| Formula | Symmetry | System | Method | Result |
|---|---|---|---|---|
| Bi2Mo3O12 | C2/c | temperature: 300 | Boltzmann equation in PET-MAD, on a structure that the potential relaxed and DFT didn't | mean width of the phonons, as a share of their frequency, at 300 K by the Boltzmann equation in a learned potential 9.86 % |
| Ba2Mg12Zn5 | R-3m | - | r2SCAN | width of hyperbolic range 0.00 eV; mean interband ε2 from 800 to 2500 nm 54 |
| AgAlSTe | I212121 | - | PBEsol | mean electron effective mass 0.17 electron masses |
| Ba2CePaO6 | Fm-3m | - | r2SCAN | mean Bader basin volume (Ba) 26.3 Å³; mean Bader basin volume (Ce) 16.9 Å³; mean Bader basin volume (Pa) 15.2 Å³; mean Bader basin volume (O) 16.1 Å³ |
| Sr2InTiS5 | Cmc2_1 | - | r2SCAN | field gradient Vzz (In) 12.6 ×10²¹ V/m²; field gradient's asymmetry (In) 0.73; quadrupole coupling size (In) 235 MHz; highest NQR line (In) 37.4 MHz; field gradient Vzz (Ti) 6.57 ×10²¹ V/m²; field gradient's asymmetry (Ti) 0.06 |
| Zr4CuAu | P4/mmm | - | r2SCAN | mean interband ε2 from 800 to 2500 nm 42 |
| MgFeNi2C | P4/mmm | - | r2SCAN | formation energy -0.03 eV per atom |
| Cs2TeOF4 | Cmcm | electrons | HSE06 with spin–orbit coupling | Seebeck coefficient at 600 K (doping 1e+18 per cm³) -759 μV/K; Seebeck coefficient at 600 K (doping 1e+19 per cm³) -560 μV/K; Seebeck coefficient at 600 K (doping 1e+20 per cm³) -362 μV/K; Seebeck coefficient at 600 K (doping 1e+21 per cm³) -168 μV/K |